MACE-MPA-0+D3(BJ) (machine-learned potential) gives Sc2LuAlO6 in P-6m2 a cell volume V of 119.3 Å³ and a number of atoms in the cell of 10.

DFT (r2SCAN) predicts that Mg3Si4O10(OH)2 in P-1 has a volume of the conventional unit cell (Z = 1) of 228.1 Å³ and a volume per atom of 10.86 Å³.

PET-MAD-S 1.6 (machine-learned potential) predicts that ZrCuPdAl in F-43m has a unit-cell volume of 252.7 Å³ and a number of atoms in the cell of 16.

DFT (r2SCAN) predicts that Cs2PuTa3O12 in R-3m has a conventional cell volume (hexagonal axes, Z = 3) of 887.2 Å³.

vdW-DF3-opt1 predicts that Sc3Ir2Ga in P4/mmm has a unit cell volume of 101.3 Å³, a number of atoms in the cell of 6 and a volume per atom of 16.89 Å³.

DFT (r2SCAN) predicts that NdMnSbO in P4/nmm has a unit cell volume (Z = 2) of 167.4 Å³.

r2SCAN+D3(BJ) gives HfMoS4 in P-6m2 a volume of the unit cell (6 atoms) of 118.9 Å³ and a volume per atom of 19.81 Å³.

hybrid DFT (HSE06) gives MgSiO3 post-perovskite a conventional cell volume of 161.8 Å³ and a number of atoms in the cell of 20.

DFT (r2SCAN) gives ZrTiTa2Si2 in P4mm a unit-cell volume of 104.3 Å³ and a number of formula units Z of 1.

PET-OMat-S+D3(BJ) (machine-learned potential) gives CsRb3I2Br2 in I4/mmm a volume of the unit cell of 762.5 Å³, a number of formula units Z of 2 and a volume per atom of 47.65 Å³.

r2SCAN+rVV10 gives MgHgP4 in Pc a cell volume V of 273.6 Å³ and a number of formula units Z of 2.

DFT (r2SCAN) gives BaWAs3 in C2/m a volume of the unit cell of 580.7 Å³ and a number of formula units Z of 4.

DFT (r2SCAN) predicts that Mg2SiO4 in P-3m1 has a volume of the unit cell (Z = 2) of 145.9 Å³.

DFT (r2SCAN) predicts that Zr2Mo3Si4 in P21/c has a cell volume of 281.2 Å³, a number of formula units Z of 2 and a volume per atom of 15.62 Å³.

PET-OMat-S (machine-learned potential) predicts that RuCo4Cu4 in I4/mmm has a cell volume V of 210.6 Å³, a number of atoms in the cell of 18 and a volume per atom of 11.70 Å³.

DFT (r2SCAN) gives Cu2ScGaO4 in P-3m1 a conventional cell volume of 95.20 Å³ and a number of atoms in the cell of 8.

DFT (PBE) gives As in Pm-3m a unit-cell volume of 20.37 Å³, a number of atoms in the cell of 1 and a volume per atom of 20.37 Å³.

vdW-DF2 gives Ge2TiNbO6 in R3 a cell volume V (hexagonal axes) of 472.4 Å³ and a number of atoms in the cell of 30.

DFT (r2SCAN) predicts that Ca3NiSn3 in C2/m has a unit cell volume of 732.8 Å³ and a number of atoms in the cell of 28.

DFT (PBEsol) gives KTl2AsO4 in I-42m a volume of the conventional unit cell of 307.7 Å³, a number of formula units Z of 2 and a volume per atom of 19.23 Å³.

PBE+D3(BJ) predicts that Sb4Se3Te3 in Pm has a conventional cell volume of 287.7 Å³ and a number of formula units Z of 1.

SevenNet-0 (machine-learned potential) predicts that titanite (CaTiSiO5) in C2/c has a unit cell volume of 380.4 Å³ and a number of atoms in the cell of 32.

r2SCAN+rVV10 predicts that RhTe6I3 in R-3c has a volume of the conventional unit cell (hexagonal axes, Z = 6) of 2061 Å³.

rVV10 gives Zr2SSe2Te in P3m1 a cell volume V (6 atoms) of 159.3 Å³ and a volume per atom of 26.55 Å³.

revPBE0 gives BiGaO3 in Cm a conventional cell volume of 134.8 Å³ and a number of atoms in the cell of 10.

DFT (PBE) gives SnGe3Hf2N8 in Pm a cell volume V of 207.8 Å³, a number of formula units Z of 1 and a volume per atom of 14.84 Å³.

DFT (r2SCAN) gives HgZn2Te3 in P63mc a unit cell volume (12 atoms) of 369.6 Å³ and a volume per atom of 30.80 Å³.

DFT (r2SCAN) gives RaAmF5 in C2/c a unit cell volume of 471.2 Å³ and a number of atoms in the cell of 28.

r2SCAN+SOC predicts that Pt3Sn4 in C2/m has a cell volume V of 291.7 Å³ and a number of formula units Z of 2.

DFT (PBEsol) predicts that MoWIr2O8 in P-1 has a unit cell volume of 132.3 Å³ and a number of formula units Z of 1.

SevenNet-l3i5 (machine-learned potential) gives Ca2CdO3 in C2/m a conventional cell volume of 335.2 Å³ and a number of atoms in the cell of 24.

SevenNet-l3i5+D3(BJ) (machine-learned potential) gives La2ScAlSe6 in P4/mmm a unit cell volume of 245.3 Å³ and a number of atoms in the cell of 10.